{"compound": "CsK2MnF7", "space_group": "P4/mbm", "method": "PBE+U", "volume of the unit cell [Å³]": 391.2, "number of atoms in the cell": 22}
{"compound": "MgHf2C", "space_group": "R-3m", "method": "PET-MAD-S 1.6 (machine-learned potential)", "volume of the unit cell (hexagonal axes, 12 atoms) [Å³]": 215.1, "volume per atom [Å³]": 17.93}
{"compound": "HgHCl", "space_group": "P1", "method": "HSE06+D3(BJ)", "cell volume V [Å³]": 135.5, "number of formula units Z": 2, "volume per atom [Å³]": 22.58}
{"compound": "Pt", "space_group": "Fm-3m", "method": "DFT-PBE", "cell volume V [Å³]": 62.47, "number of atoms in the cell": 4}